Simulation summary

a-Te-Se-Ge (33 at.% Se and 23 at.% Ge, balance Te)
functional: r2SCAN+rVV10
remark: a learned potential made the glass; this method failed its lab check; its conductivities tend to be low
Allen-Feldman thermal conductivity (100 K): 0.117 W/(m K)
Allen-Feldman thermal conductivity (150 K): 0.122 W/(m K)
Allen-Feldman thermal conductivity (200 K): 0.124 W/(m K)
Allen-Feldman thermal conductivity (250 K): 0.125 W/(m K)
Allen-Feldman thermal conductivity (400 K): 0.126 W/(m K)
Allen-Feldman thermal conductivity (500 K): 0.126 W/(m K)

amorphous niobium silicon lanthanum oxide (Nb0.63Si0.24La0.13O2.25)
functional: r2SCAN+rVV10
remark: a learned potential made the glass; this method failed its lab check; its conductivities tend to be low
Allen-Feldman thermal conductivity (100 K): 0.343 W/(m K)
Allen-Feldman thermal conductivity (150 K): 0.462 W/(m K)
Allen-Feldman thermal conductivity (200 K): 0.548 W/(m K)
Allen-Feldman thermal conductivity (250 K): 0.611 W/(m K)
Allen-Feldman thermal conductivity (400 K): 0.722 W/(m K)
Allen-Feldman thermal conductivity (500 K): 0.760 W/(m K)

amorphous aluminum zinc indium oxide (Al0.39Zn0.35In0.26O1.325)
functional: r2SCAN+rVV10
remark: a learned potential made the glass; this method failed its lab check; its conductivities tend to be low
Allen-Feldman thermal conductivity (100 K): 0.430 W/(m K)
Allen-Feldman thermal conductivity (150 K): 0.589 W/(m K)
Allen-Feldman thermal conductivity (200 K): 0.702 W/(m K)
Allen-Feldman thermal conductivity (250 K): 0.782 W/(m K)
Allen-Feldman thermal conductivity (400 K): 0.910 W/(m K)
Allen-Feldman thermal conductivity (500 K): 0.950 W/(m K)

amorphous Ge48Se38Te14
functional: r2SCAN+rVV10
remark: a learned potential made the glass; this method failed its lab check; its conductivities tend to be low
Allen-Feldman thermal conductivity (600 K): 0.188 W/(m K)